Computed values

According to r2SCAN+rVV10, CrP2N5 [No. 2] has a cell volume of 615.4 Å³, a number of atoms in the cell of 48 and a volume per atom of 12.82 Å³. At the rVV10 level, Nb2WReS8 [No. 38] shows a cell volume (48 atoms) of 910.0 Å³. At the rev-vdW-DF2 level, GeGa2S4 [No. 166] shows a cell volume (hexagonal axes, Z = 3) of 403.1 Å³. According to r²SCAN, Cs3SrTlPb3 [Cmc21] has a cell volume of 1539 Å³ and a number of formula units Z of 4. According to PET-MAD-S 1.6 (machine-learned potential), In5Al2As5Sb2 [R3m] has a cell volume (hexagonal axes, Z = 3) of 1200 Å³ and a volume per atom of 28.58 Å³. At the vdW-DF2 level, SrMgF4 [P21] shows a cell volume (Z = 12) of 1011 Å³. According to PET-OMat-S (machine-learned potential), Ba2SnBi5 [I4mm] has a cell volume of 566.1 Å³, a number of formula units Z of 2 and a volume per atom of 35.38 Å³. At the GFN1-xTB (tight binding) level, BP [No. 194] (remark: doubtful: it relaxed to a cell whose proportions differ from the given one's by over 8%) shows a cell volume (Z = 2) of 42.63 Å³. According to MACE-MPA-0+D3(BJ) (machine-learned potential), CdScInO4 [No. 74] has a cell volume of 382.7 Å³, a number of formula units Z of 4 and a volume per atom of 13.67 Å³. According to r²SCAN, MnRh2Zn [No. 225] has a cell volume of 216.3 Å³, a number of atoms in the cell of 16 and a volume per atom of 13.52 Å³. According to r2SCAN+rVV10, CaCl2 [No. 205] has a cell volume (Z = 4) of 304.7 Å³. According to r²SCAN, Ta3NbV4O20 [No. 6] has a cell volume of 460.9 Å³ and a number of atoms in the cell of 28.